First-principles data

Task: estimate the r2SCAN result for a (0001)-oriented surface of rhombohedral Fe<sub>3</sub>AlGe (space group R-3m, No. 166) (a half-occupied layer of Ge termination above Fe<sub>3</sub>Al).
Answer: surface energy σ 1.61 J m⁻²